Calculated properties

We ran DFT (r2SCAN) on Hf4ZrO10 [#166] and found that its total spin moment is 0.00 μB per formula unit.
When Mn3NiZn4 [#65] is calculated with WC (remark: another spin order may be lower), the total spin moment is 9.11 μB per formula unit.
We ran hybrid DFT (HSE06) on LiGaSi2N4 [#4] and found that its total spin moment is 0.00 μB per formula unit.
We ran r2SCAN+U on MgCo2Mn2O8 [#44] and found that its total spin moment is 0.00 μB per formula unit.